We ran DFT (r2SCAN) on orthorhombic ZnScInS4 (space group Imma, orthorhombic) and found that its electron–LO-phonon coupling constant αe is 1.01, its polaron binding energy for electrons is 43 meV, its effective mass of the electron polaron is 0.57 m0, its hole Fröhlich coupling constant is 1.38, its h⁺ polaron binding energy is 58 meV and its average energy of the polar longitudinal-optic modes is 41 meV.

We ran DFT (r2SCAN) on tetragonal ordered IrIn0.5Al0.5 (space group P4/mmm, tetragonal) and found that its average net Bader charge per Ir atom is -1.56 e, its average net Bader charge per In atom is 0.84 e and its average net Bader charge per Al atom is 2.27 e.

We ran DFT (r2SCAN) on NdYCu2O4 (space group P-3m1) and found that its DOS effective mass md* of the conduction band is 1.8 m0, its effective density of states for electrons at T = 300 K is 6e+19 cm⁻³, its energy separation between the two lowest conduction bands is 0.56 eV, its effective mass of holes is 3.9 m0, its density of states effective mass of holes is 15 m0 and its Nv at 300 K is 1.4e+21 cm⁻³.

We ran r²SCAN + spin-orbit coupling on negative charge carriers (e⁻) in monoclinic AgC5O3NH4S (space group C2, monoclinic) and found that its S (300 K, doping 1e+18 cm⁻³) is -726 uV/K, its S (300 K, doping 1e+19 cm⁻³) is -527 uV/K, its S (300 K, doping 1e+20 cm⁻³) is -328 uV/K and its S (300 K, doping 1e+21 cm⁻³) is -130 uV/K.

We ran r²SCAN+U shifted to the HSE06 gap on cubic FrLiMoO4 (space group F-43m, cubic) and found that its direct absorption onset at α = 10 μm⁻¹ is 6.01 eV, its absorption coefficient at 589 nm from direct transitions is 0.00 per μm and its ideal solar cell efficiency η (thickness L = 0.5 μm, direct absorption) is 0.0 %.

When Ca(Ti) in orthorhombic CaTi2O5 (space group Pbam, orthorhombic) (4h site at (0.12, 0.64, 0.5), under the most favorable growth conditions for the defect) is calculated with r²SCAN with HSE06 band edges, the defect formation energy at the valence band maximum (q = +1) is 3.54 eV, the defect formation energy at the valence band maximum (q = 0) is 4.66 eV, the defect formation energy at the valence band maximum (q = -1) is 5.68 eV and the defect formation energy at the valence band maximum (q = -2) is 7.09 eV.

We ran DFT (r2SCAN) on monoclinic FrAgSnCl2F4 (space group C2, monoclinic) ((001) biaxial strain, ε = +0.8%) (remark: doubtful) and found that its hole effective mass (harmonic mean over directions) is 6.429 m0.

When the monoclinic SrCu3As2 (201) surface (space group C2/m, monoclinic) is calculated with DFT (r2SCAN), the γ_surf is 0.76 J m⁻².

When rhombohedral RhNb3(PO4)6 (space group R3, rhombohedral) is calculated with DFT (r2SCAN), the bulk elastic modulus is 61 GPa.

We ran DFT-PBEsol on Cd(Ga) in tetragonal TaCuGa2 (space group P4/mmm, tetragonal) (on 1 of 16 sublattice sites) and found that its D(E) averaged from about 0.4 eV below to about 0.4 eV above EF is 0.239 states/eV per atom.

When rhombohedral CsZn2MnI8 (space group R-3, rhombohedral) is calculated with r²SCAN+U+rVV10, the average net Bader charge per Cs atom is 0.84 e, the average net Bader charge per Zn atom is 0.80 e, the average net Bader charge per Mn atom is 1.22 e and the average net Bader charge per I atom is -0.46 e.

We ran r²SCAN+rVV10 on triclinic PtSi3P2 (space group P1, triclinic) and found that its rigidity modulus is 92 GPa and its E is 225 GPa.